DFT results

O5SiV2 (I41/amd), -4.5% [001] uniaxial strain by r2SCAN -> lowest optical phonon at the zone centre (negative if imaginary) 30.51 cm⁻¹
ordered Ge0.125Si0.875O2 (P3121), Ge_Si + Si_Ge antisite pair, charge: 0 by r2SCAN -> energy to exchange two nearby atoms -0.07 eV
O9Sc4Y2 (P63cm), temperature: 300, mass of: Y, mass: 45.0 by Boltzmann equation in r2SCAN, with Y's mass set to 45 -> mean lattice thermal conductivity at 300 K by the Boltzmann equation in r2SCAN, with one element's mass changed 8.40 W/(m K), lattice thermal conductivity in its best direction at 300 K by the Boltzmann equation in r2SCAN, with one element's mass changed 8.75 W/(m K), lattice thermal conductivity in its worst direction at 300 K by the Boltzmann equation in r2SCAN, with one element's mass changed 7.70 W/(m K), ratio of the best direction's lattice thermal conductivity to the worst's at 300 K by the Boltzmann equation in r2SCAN, with one element's mass changed 1.14, mean lattice thermal conductivity with one isotope of each element at 300 K by the Boltzmann equation in r2SCAN, with one element's mass changed 8.40 W/(m K), mean width of the phonons, as a share of their frequency, at 300 K by the Boltzmann equation in r2SCAN, with one element's mass changed 1.84 %
Ag8CaTe6 (R-3) by r2SCAN+rVV10 -> mean Bader basin volume (Ag) 19.7 Å³, mean Bader basin volume (Ca) 14.0 Å³, mean Bader basin volume (Te) 34.6 Å³